Si(110) contacted by ZrSi, with Ga segregation was studied in r²SCAN, where its interface energy E_int equals 1.28 J m-2.